{"compound": "Mn2GaAl", "space_group": "Pmmm", "method": "DFT (r2SCAN)", "magnetic moment [Bohr magnetons per atom]": 0.00}
{"compound": "rhombohedral Y2Ir3Si", "space_group": "R-3m", "method": "DFT (r2SCAN)", "V/N [A^3/atom]": 17.3}
{"compound": "orthorhombic Co3Ni", "space_group": "Cmmm", "method": "DFT (r2SCAN)", "optical absorption per unit volume of a small spherical particle in water between 400 and 700 nm [μm²/μm³]": 13, "optical absorption per unit volume of a small spherical particle in water between 700 and 1350 nm [μm²/μm³]": 3.6}
{"compound": "tetragonal AgSn5As4", "space_group": "I4/mmm", "method": "DFT (r2SCAN)", "PDOS(E_F) of silver 4d orbitals per eV per atom of Ag": 0.052, "PDOS(E_F) of tin 5s orbitals per eV per atom of Sn": 0.13, "PDOS(E_F) of tin 5p orbitals per eV per atom of Sn": 0.30, "PDOS(E_F) of arsenic 4s orbitals per eV per atom of As": 0.034, "PDOS(E_F) of arsenic 4p orbitals per eV per atom of As": 0.33}
{"compound": "orthorhombic ScNiAl", "space_group": "Pnma", "method": "DFT (r2SCAN)", "shear modulus [GPa]": 41, "Young's modulus [GPa]": 111}
{"compound": "cubic perovskite rubidium lead trichloride", "space_group": "Pm-3m", "system": "electrons in the conduction band", "method": "HSE06 with spin–orbit coupling", "(S²σ/τ)_max at T = 300 K [×10¹⁰ W/(m K² s)]": 1.7, "(S²σ/τ)_max at T = 600 K [×10¹⁰ W/(m K² s)]": 4.8, "(S²σ/τ)_max at T = 900 K [×10¹⁰ W/(m K² s)]": 9.8}
{"compound": "orthorhombic La2Ni2In", "space_group": "Pbam", "method": "DFT (r2SCAN)", "incompressibility [GPa]": 66}
{"compound": "CsPbCl3 (110)/InP (110)", "method": "r2SCAN+rVV10 with HSE06 band edges", "valence-band offset (film minus the substrate) [eV]": -0.319, "conduction-band offset (film minus the substrate) [eV]": -0.149}
{"compound": "BaZn12", "space_group": "I4/mmm", "method": "DFT (r2SCAN)", "average Bader volume of Ba [Å³]": 24.4, "average Bader volume of Zn [Å³]": 16.0}
{"compound": "monoclinic Rb2CdU2Se6", "space_group": "C2/m", "method": "hybrid DFT (HSE06)", "calculated band gap [eV]": 2.22}
{"compound": "R-3m TlErS2(0001) on R-3m Ba2PCl(0001)", "method": "r2SCAN+rVV10 with HSE06 band edges", "remark": "4f levels left out", "valence-band offset (film minus the substrate) [eV]": -0.02, "conduction-band offset (film minus the substrate) [eV]": -0.02}
{"compound": "monoclinic Pd2PtAg6", "space_group": "C2/m", "method": "DFT (r2SCAN)", "N(E_F) with SOC [per eV per atom]": 0.26}
{"compound": "orthorhombic MgZnPdO4", "space_group": "Imma", "method": "DFT (r2SCAN)", "Pugh's ratio B/G": 2.40, "longitudinal sound velocity [km s⁻¹]": 6.61, "transverse wave speed c_T [km s⁻¹]": 3.42, "average sound velocity [km s⁻¹]": 3.83, "T_Debye [K]": 516, "κ_min [W m⁻¹ K⁻¹]": 1.5}
{"compound": "monoclinic SnO(SO4)", "space_group": "C2/c", "system": "electrons in the conduction band", "method": "r2SCAN with spin–orbit coupling", "absolute Seebeck coefficient S(T = 900 K) at doping level N = 1e+18 cm⁻³ [uV/K]": -578, "absolute Seebeck coefficient S(T = 900 K) at doping level N = 1e+19 cm⁻³ [uV/K]": -381, "absolute Seebeck coefficient S(T = 900 K) at doping level N = 1e+20 cm⁻³ [uV/K]": -193, "absolute Seebeck coefficient S(T = 900 K) at doping level N = 1e+21 cm⁻³ [uV/K]": -63}
{"compound": "LaGaO2S", "space_group": "P4mm", "method": "hybrid DFT (HSE06)", "calculated min. direct gap [eV]": 2.54, "calculated SOC-corrected band gap [eV]": 2.48}
{"compound": "rhombohedral CdZnTeSe", "space_group": "R3m", "system": "at 300 K", "method": "r2SCAN+rVV10", "lattice thermal conductivity κ_L of an individual 100 nm crystallite along the a axis [W m⁻¹ K⁻¹]": 3.6, "b-axis κ_ph within one 100 nm crystallite [W m⁻¹ K⁻¹]": 3.6, "lattice thermal conductivity κ_L of an individual 100 nm crystallite along the c axis [W m⁻¹ K⁻¹]": 2.9}
{"compound": "NaSrGeNbO6", "space_group": "F-43m", "method": "BEEF-vdW", "shear modulus (VRH average) [GPa]": 106.7, "VRH-averaged elastic modulus E [GPa]": 264.7, "c11 [GPa]": 312.0, "c12 [GPa]": 98.82, "c44 [GPa]": 106.8}
{"compound": "monoclinic AgSb3S5", "space_group": "C2/m", "method": "hybrid DFT (HSE06)", "calculated band gap [eV]": 0.68}
{"compound": "Na3BP2", "space_group": "P21/c", "system": "S on P's site, site 4e at 0.0 0.72 0.36", "method": "hybrid DFT (HSE06)", "(+/0) CTL above the VBM [eV]": 1.98, "donor ionization energy (+/0) [eV]": 0.63, "acceptor ionization energy (0/-) [eV]": 2.09, "(0/-) CTL below the CBM [eV]": 0.52}
{"compound": "tetragonal sodium tetrathiostannate (Na4SnS4)", "space_group": "P-42_1c", "system": "p-type transport", "method": "HSE06 with spin–orbit coupling", "(S²σ/τ)_max at T = 300 K [×10¹⁰ W/(m K² s)]": 9.7, "(S²σ/τ)_max at T = 600 K [×10¹⁰ W/(m K² s)]": 21, "(S²σ/τ)_max at T = 900 K [×10¹⁰ W/(m K² s)]": 27}
{"compound": "orthorhombic La2NiPdSi4", "space_group": "Amm2", "method": "DFT (r2SCAN)", "incompressibility [GPa]": 113}
{"compound": "orthorhombic Pd2RhS4", "space_group": "Imma", "method": "DFT (r2SCAN)", "Pd 4d orbital occupancy per atom": 8.8, "mean energy of the filled palladium 4d states measured from the Fermi level [eV]": -3.49, "Rh 4d orbital occupancy per atom": 7.8, "mean energy of the filled rhodium 4d states measured from the Fermi level [eV]": -2.98, "S 3p orbital occupancy per atom": 4.4, "mean energy of the filled sulfur 3p states measured from the Fermi level [eV]": -4.17}
{"compound": "orthorhombic TlYbInTe3", "space_group": "Cmcm", "method": "r2SCAN+rVV10", "V/N [A^3/atom]": 33.4}
{"compound": "monoclinic CeGeI6", "space_group": "C2/m", "method": "r2SCAN+rVV10", "energy above the convex hull [meV atom⁻¹]": 106, "atomisation energy per atom [eV per atom]": 3.02, "D_calc [g/cc]": 4.97, "E_form (SOC) [eV per atom]": -0.874}